Crystal, Space group, Functional, d_min(Au–any atom) [Å]
Pd₂Au, "C2/c, no. 15", r²SCAN, 2.791